tetragonal YV2Ga2 (I4/mmm), under 15 GPa pressure; HISS; calculated E_gap 0.00 eV
rhombohedral La4Zn3Ga (R-3m); LDA; calculated E_gap 0.00 eV
trigonal SrUHfS6 (P-31c); r²SCAN+rVV10; calculated E_gap 1.26 eV
tetragonal Mg2ZnSe2Te (I-4m2); r²SCAN; calculated E_gap 2.14 eV
NaCa2PaSe4 (P2/m); HSE06; calculated E_gap 0.00 eV
CaRuPtGe2 (I-4m2); r²SCAN; calculated E_gap 0.00 eV
tetragonal Ta4Mo3WN4 (I4mm); r²SCAN; calculated E_gap 0.00 eV
monoclinic Ca4Ga2Sn5 (P2/m); r²SCAN; calculated E_gap 0.00 eV
orthorhombic Cd(SH)Br (Pmn21); HSE06; calculated E_gap 2.89 eV
trigonal HfWN(11-20) slab (P3m1), thickness t = 7.8 Å; HSE06; calculated E_gap 0.00 eV
orthorhombic BaCaV2O7 (Pnma); HSE06; calculated E_gap 4.84 eV
orthorhombic RhSb(001) slab (Pnma), thickness t = 12.6 Å; PBEsol; calculated E_gap 0.00 eV
monoclinic WCr10 (C2/m), (010) in-plane biaxial strain of +0.5%; HSEsol; calculated E_gap 0.00 eV
barite-type barium manganate; HSE06; calculated E_gap 1.76 eV
kyawthuite (bismuth antimonate) (C2/c); HSE06; calculated E_gap 4.29 eV
cubic CaCuSb (F-43m); r²SCAN-L (remark: doubtful: the gap is so narrow that the bands may be crossed or inverted); calculated E_gap 0.07 eV